1. monoclinic Cu3PSSe3 (Cm): HSE06 volume of the unit cell 319.4 Å³, number of atoms in the cell 16
2. monoclinic Pb2Cd2S3Te (Pm): r²SCAN+SOC volume of the unit cell 242.0 Å³, number of formula units Z 1
3. orthorhombic BeZn3Se2Te2 (Pmm2): SG4 volume of the unit cell 188.3 Å³, number of formula units Z 1
4. hexagonal close-packed Ti: PBE volume of the unit cell (2 atoms) 34.79 Å³
5. cubic TaSb (P213): PBEsol volume of the unit cell 155.8 Å³, number of atoms in the cell 8
6. AgBr3 (R-3m): MS0 volume of the unit cell (hexagonal axes, Z = 3) 383.2 Å³
7. tetragonal Ba3EuTi4O10 (I4/mmm): PBEsol volume of the unit cell 494.8 Å³, number of atoms in the cell 36
8. tetragonal HoAu2Si2 (I4/mmm): r²SCAN volume of the unit cell 182.0 Å³, number of formula units Z 2, volume per atom 18.20 Å³